Calculated properties

We ran r2SCAN on In2Cu4MgSc (P4/mmm) and found that its G-modulus is 44.4 GPa, its elastic modulus is 116 GPa, its Poisson ratio is 0.31, its volumetric mass density is 7.21 g cm⁻³, its bulk modulus is 99.1 GPa and its universal anisotropy index (5G_V/GR + KV/KR − 6) is 2.2.
When CoMn3 (I4/mmm) is calculated with r2SCAN, the G-modulus is 75.6 GPa, the elastic modulus is 183 GPa, the Poisson ratio is 0.21, the volumetric mass density is 7.16 g cm⁻³, the bulk modulus is 105 GPa and the universal anisotropy index (5G_V/GR + KV/KR − 6) is 1.3.
We ran r2SCAN on ScB3O6 (C2) and found that its G-modulus is 26 GPa and its elastic modulus is 70 GPa.
We ran r2SCAN on Ti2PbO6 (Pbcn) and found that its G-modulus is 75 GPa and its elastic modulus is 199 GPa.
When C12H9ClN4OS (P-1) is calculated with r²SCAN+rVV10, the G-modulus is 5.2 GPa, the elastic modulus is 13.8 GPa, the Poisson ratio is 0.33, the volumetric mass density is 1.65 g cm⁻³, the bulk modulus is 12.3 GPa and the universal anisotropy index (5G_V/GR + KV/KR − 6) is 7.8.
When Co3La4C5 (C2/m) is calculated with r2SCAN, the G-modulus is 30.8 GPa, the elastic modulus is 83.2 GPa, the Poisson ratio is 0.35, the volumetric mass density is 6.46 g cm⁻³, the bulk modulus is 89.3 GPa and the universal anisotropy index (5G_V/GR + KV/KR − 6) is 2.1.
We ran r2SCAN on Zr7N8 (P-1) and found that its G-modulus is 153 GPa, its elastic modulus is 377 GPa, its Poisson ratio is 0.23, its volumetric mass density is 6.57 g cm⁻³, its bulk modulus is 234 GPa and its universal anisotropy index (5G_V/GR + KV/KR − 6) is 0.09.
When Na2UP2O8 (P-3) is calculated with r²SCAN+U, the G-modulus is 20.3 GPa, the elastic modulus is 53.8 GPa, the Poisson ratio is 0.33, the volumetric mass density is 4.08 g cm⁻³, the bulk modulus is 48.6 GPa and the universal anisotropy index (5G_V/GR + KV/KR − 6) is 1.1.